{"formula": "CrSbS2", "sg": "P21/m", "xc": "DFT-r2SCAN", "magnetic moment [μB per atom]": 0.0}
{"formula": "Ti4WAu3", "sg": "P4/mmm", "xc": "DFT-r2SCAN", "magnetic moment [μB per atom]": 0.4}
{"formula": "GdNdO2", "sg": "R-3m", "xc": "DFT-HSE06", "magnetic moment [μB per atom]": 2.6}
{"formula": "UNi4Sn", "sg": "F-43m", "xc": "DFT-r2SCAN", "magnetic moment [μB per atom]": 0.4}
{"formula": "Mn2FeIr2CoGa2", "sg": "P-4m2", "xc": "LDA (VWN)", "magnetic moment [μB per atom]": 0.9}
{"formula": "KLuW2O8", "sg": "C2/c", "xc": "DFT-r2SCAN", "magnetic moment [μB per atom]": 0.0}
{"formula": "Sr3Ca2Bi3", "sg": "P63/mcm", "xc": "r²SCAN+rVV10", "magnetic moment [μB per atom]": 0.1}
{"formula": "CuHAsO4·H2O", "sg": "P-1", "xc": "r²SCAN+U+rVV10", "magnetic moment [μB per atom]": 0.0}